Computed values

With DFT-r2SCAN, we obtain for Ag4 Rh1 (I4/m, #87) a volume of the unit cell (Z = 2) of 164.7 Å³.

Calculations on P1 Pt1 Sb1 (P2₁3, #198) with HSE06+D3 yield a volume of the unit cell of 216.4 Å³, a number of formula units Z of 4 and a volume per atom of 18.03 Å³.

With DFT-PBEsol, we obtain for HgZn5SeTe5 (P3m1) a volume of the unit cell (12 atoms) of 336.0 Å³ and a volume per atom of 28.00 Å³.

Calculations on N1 Pu1 Te1 (P4/nmm, #129) with DFT-PBEsol yield a volume of the unit cell of 109.8 Å³ and a number of atoms in the cell of 6.

With r²SCAN+rVV10, we obtain for Br16 Os3 Sc13 (Pnnm, #58) a volume of the unit cell (64 atoms) of 1770 Å³.

With PBE+D3(BJ), we obtain for Cl3 Sb1 (R3̄, #148) a volume of the unit cell (hexagonal axes) of 771.4 Å³ and a number of atoms in the cell of 24.

With MACE-MPA-0+D3(BJ) (machine-learned potential), we obtain for Al2 Hf1 O6 Pb1 (R32, #155) a volume of the unit cell (hexagonal axes) of 319.2 Å³, a number of formula units Z of 3 and a volume per atom of 10.64 Å³.

Calculations on Te1 Zn1 (P3̄m1, #164) with r²SCAN+rVV10 yield a volume of the unit cell (4 atoms) of 113.0 Å³ and a volume per atom of 28.24 Å³.

With PET-OMat-S (machine-learned potential), we obtain for Fe1 O6 Ru1 Sb2 (R3, #146) a volume of the unit cell (hexagonal axes) of 398.8 Å³, a number of formula units Z of 3 and a volume per atom of 13.29 Å³.

Calculations on Al1 Bi1 In1 P1 (R3m, #160) with PET-MAD-S 1.6 (machine-learned potential) yield a volume of the unit cell (hexagonal axes, 12 atoms) of 341.7 Å³.

With r²SCAN+rVV10, we obtain for Ge5 Sb1 Te7 (Cm, #8) a volume of the unit cell of 1461 Å³, a number of formula units Z of 4 and a volume per atom of 28.09 Å³.

Calculations on 4Hb-TaS₂ with vdW-DF3-opt2 yield a volume of the unit cell (12 atoms) of 226.1 Å³.

Calculations on Al1 Gd1 Pd1 (Pnma, #62) with DFT-r2SCAN yield a volume of the unit cell of 241.9 Å³ and a number of atoms in the cell of 12.

With MEAM (force field), we obtain for NiCu4 (C2/m) a volume of the unit cell (10 atoms) of 116.1 Å³.

Calculations on Cu3Au-type MnZn₃ with DFT-PBEsol (remark: not the ground state) yield a volume of the unit cell of 52.11 Å³, a number of atoms in the cell of 4 and a volume per atom of 13.03 Å³.

With r²SCAN+rVV10, we obtain for NaAg3ZrSe3S (R3m) a volume of the unit cell (hexagonal axes, Z = 3) of 716.5 Å³.